First-principles data

crystal	symmetry	theory	result	observed
alpha-BaSn(PO4)2	-	HSE	electronic permittivity 2.70; refractive index 1.64; birefringence 0.035; reflectance below the gap 0.059; electronic polarisability 14.7 Å³ per formula unit	-
hexagonal W3Se4S2	P-6m2	r2SCAN and r2SCAN+rVV10	electronic permittivity 10.9; ionic permittivity 0.09; refractive index 3.30; birefringence 1.404; reflectance below the gap 0.287; electronic polarisability 33.6 Å³ per formula unit	-
cochromite (CoCr2O4)	-	PBEsol+U	electronic permittivity 6.08; ionic permittivity 5.14; refractive index 2.47; birefringence 0.000; reflectance below the gap 0.179; electronic polarisability 10.8 Å³ per formula unit	-
rhombohedral BP	R-3m	r²SCAN	electronic permittivity 9.30; ionic permittivity 0.23; refractive index 3.05; birefringence 0.103; reflectance below the gap 0.256; electronic polarisability 4.11 Å³ per formula unit	BP (F-43m): electronic permittivity = 7.8 (300 K), refractive index = 3 (at 632.8 nm, 298 K, Brewster angle)
CaCoF5	C2/c	r2SCAN+U and HSE06	electronic permittivity 2.26; ionic permittivity 4.60; refractive index 1.50; birefringence 0.059; reflectance below the gap 0.040; electronic polarisability 7.03 Å³ per formula unit	-
trigonal BaGaSnH	P3m1	r²SCAN	electronic permittivity 15.6; ionic permittivity 4.69; refractive index 3.95; birefringence 1.060; reflectance below the gap 0.355; electronic polarisability 19.2 Å³ per formula unit	-
Ca4BiSbO	I4mm	r2SCAN and r2SCAN+rVV10	electronic permittivity 8.16; ionic permittivity 11.2; refractive index 2.86; birefringence 0.113; reflectance below the gap 0.232; electronic polarisability 30.3 Å³ per formula unit	-
monoclinic CaLaMgNbO6	Cm	r²SCAN	electronic permittivity 4.36; ionic permittivity 31.5; refractive index 2.09; birefringence 0.040; reflectance below the gap 0.124; electronic polarisability 15.5 Å³ per formula unit	-
CaMnF4	I4/mcm	HSE	electronic permittivity 2.25; refractive index 1.50; birefringence 0.000; reflectance below the gap 0.040; electronic polarisability 5.36 Å³ per formula unit	-
La4MgMo2O12	P-1	r2SCAN+U and HSE06	electronic permittivity 4.44; ionic permittivity 21.5; refractive index 2.11; birefringence 0.059; reflectance below the gap 0.127; electronic polarisability 33.1 Å³ per formula unit	-
monoclinic NaFe(SO4)F	C2/c	HSE	electronic permittivity 2.48; refractive index 1.57; birefringence 0.032; reflectance below the gap 0.050; electronic polarisability 7.54 Å³ per formula unit	-
orthorhombic Sr3CaSe4	Cmmm	r2SCAN and r2SCAN+rVV10	electronic permittivity 4.82; ionic permittivity 5.73; refractive index 2.20; birefringence 0.001; reflectance below the gap 0.140; electronic polarisability 31.3 Å³ per formula unit	-
triclinic P2S7	P-1	HSE	electronic permittivity 4.77; refractive index 2.19; birefringence 0.322; reflectance below the gap 0.138; electronic polarisability 28.5 Å³ per formula unit	-
orthorhombic DyCuS2	Pnma	HSE	electronic permittivity 6.39; refractive index 2.53; birefringence 0.136; reflectance below the gap 0.188; electronic polarisability 12.6 Å³ per formula unit	-
tetragonal Cs3IO5	P4/nmm	r2SCANh	electronic permittivity 2.83; lowest optical vibration at Γ -51 cm⁻¹; highest vibration at Γ, with the longitudinal shift 828 cm⁻¹	-
tetragonal CaC2	I4/mmm	HSE	electronic permittivity 3.56; refractive index 1.89; birefringence 0.223; reflectance below the gap 0.094; electronic polarisability 5.25 Å³ per formula unit	refractive index = 1.75 (tetragonal, at 589 nm, 298 K), size of the birefringence = 0.05 (at 589 nm)